Task: estimate the r²SCAN result for YNiCu₁₁ (space group C2/m).
Answer: volume of the conventional unit cell 332.5 Å³ and number of formula units Z 2

Task: estimate the rVV10 result for CrAu₃ (space group Pm3̄m).
Answer: volume of the conventional unit cell (Z = 1) 71.48 Å³

Task: estimate the PW91 result for zincblende AlP.
Answer: volume of the conventional unit cell 169.1 Å³ and number of formula units Z 4

Q: What does MACE-MPA-0 (machine-learned potential) give for RuCoSi₄ (space group R3̄m) (remark: doubtful: it relaxed to a cell whose proportions differ from the given one's by over 8%)?
A: The volume of the conventional unit cell (hexagonal axes, Z = 3) is 252.8 Å³ and the volume per atom is 14.04 Å³.

Q: What does rVV10 give for Ti4SnGeAs2Te4 (space group I-42m)?
A: The volume of the conventional unit cell (24 atoms) is 514.0 Å³.

Q: What does GGA-PBEsol give for Hf₃Ta₃Al₆C₁₀ (space group P3̄m1)?
A: The volume of the conventional unit cell is 251.2 Å³ and the number of atoms in the cell is 22.

Q: What does GGA-PBEsol give for SrCa5Te6 (space group C2/m)?
A: The volume of the conventional unit cell is 769.7 Å³ and the number of atoms in the cell is 24.

Q: What does PET-MAD-S 1.6 (machine-learned potential) give for Ta₃SiGe₄ (space group P4̄3m)?
A: The volume of the conventional unit cell (Z = 1) is 192.3 Å³ and the volume per atom is 24.04 Å³.

Task: estimate the HSE result for Ca₅Ga₂As₆ (space group Pbam).
Answer: volume of the conventional unit cell (Z = 2) 624.8 Å³

Q: What does PBE+U give for AgFeGeO₄ (space group P6₂22)?
A: The volume of the conventional unit cell is 355.7 Å³, the number of formula units Z is 3 and the volume per atom is 16.94 Å³.

Q: What does HSE12s give for CaAuZn₃ (space group I4mm)?
A: The volume of the conventional unit cell (10 atoms) is 201.5 Å³.

Q: What does HSE give for Sn₃SeTeS (space group C2) (remark: doubtful: the cells may differ in a second way, such as a distortion that only some of them made, so their differences needn't come from the stated change)?
A: The volume of the conventional unit cell is 340.5 Å³ and the number of formula units Z is 2.

Task: estimate the r²SCAN result for CuNi₂Mn₃(PO₄)₆ (space group R3).
Answer: volume of the conventional unit cell (hexagonal axes) 1226 Å³ and number of atoms in the cell 108

Task: estimate the r²SCAN result for Pd₃V₂S₈ (space group Pbam).
Answer: volume of the conventional unit cell (26 atoms) 502.3 Å³ and volume per atom 19.32 Å³

Task: estimate the r2SCAN+rVV10 result for Hf₂CSb (space group R3̄m).
Answer: volume of the conventional unit cell (hexagonal axes, 12 atoms) 209.2 Å³

Q: What does r²SCAN give for RbKAs₂F₈ (space group C2)?
A: The volume of the conventional unit cell (24 atoms) is 427.9 Å³.